Simulation summary

Compound & Theory & Remark & Result \\
\hline
C-ended W$_{2}$C(110)–CuAu(101) interface & r2SCAN+rVV10 & - & ideal work of separation (W$_{sep}$) 2.48 J/m²; effective work of adhesion min(W$_{sep}$, 2γ_metal) 2.48 J/m²; contact angle (CA) 40 °; interface spacing 1.85 Å \\
rhombohedral Ti$_{5}$Al$_{2}$C$_{3}$(0001)/cubic SrS(100) interface & r2SCAN+rVV10 & this method failed a lab check: work of separation & separation work 1.15 J/m² \\